When PdMoWV (space group P4/nmm, #129) is calculated with AM05, the N(E) within ~0.4 eV of EF is 0.720 states/eV per atom.
When CaOsFeO6 (space group P-31m) (on the lattice of BaOsFeO6) is calculated with r2SCAN, the N(E) within ~0.4 eV of EF is 0.464 states/eV per atom, the spin polarization P close to the Fermi level is -40.52 % and the maximum atom-resolved spin moment is 2.259 Bohr magnetons.
We ran r2SCAN on a C_N center (site 5 of 8) in CrMo5W2N8 (space group P3m1, #156) (12.5% C) and found that its N(E) within ~0.4 eV of EF is 0.426 states/eV per atom.
When Ir2MnHf (space group Fm-3m, #225) is calculated with r2SCAN (remark: doubtful), the N(E) within ~0.4 eV of EF is 0.254 states/eV per atom.
When Ni2Mg (space group Fd-3m, #227) is calculated with PBEsol, the N(E) within ~0.4 eV of EF is 0.898 states/eV per atom.
When Al substituting for Sn in La9ScSn2 (space group P4/mmm) (1 in 4) is calculated with r2SCAN, the N(E) within ~0.4 eV of EF is 1.263 states/eV per atom.
When NiAs-type NbS is calculated with LDA, the N(E) within ~0.4 eV of EF is 0.585 states/eV per atom.
When PtSTe (space group P21/m) is calculated with WC, the N(E) within ~0.4 eV of EF is 0.344 states/eV per atom.